Simulation summary

* SnTi3C2Ge2 (space group Pmm2): DFT-PBEsol unit cell volume 143.3 Å³, number of formula units Z 1
* Sb2FeGaO6 (space group R3): DFT-PBE (remark: not the ground state) unit cell volume (hexagonal axes) 404.7 Å³, number of atoms in the cell 30, volume per atom 13.49 Å³
* chlorargyrite (silver(I) chloride): r²SCAN+rVV10 unit cell volume (8 atoms) 166.3 Å³
* Ba24Hf5HgO36 (space group P1): r²SCAN0 unit-cell volume (Z = 1) 1215 Å³
* Ga4AlN2AsP2 (space group Pm): SevenNet-l3i5 (machine-learned potential) unit cell volume 349.9 Å³, number of atoms in the cell 20, volume per atom 17.49 Å³
* S (sulphur) (space group Pm-3m): PET-OMat-S (machine-learned potential) conventional cell volume (1 atom) 17.24 Å³
* ilmenite magnesium metatitanate: DFT-r2SCAN unit cell volume (hexagonal axes, Z = 6) 306.9 Å³, volume per atom 10.23 Å³
* β-diniobium nitride: PET-MAD-S 1.6 (machine-learned potential) conventional cell volume (Z = 3) 121.8 Å³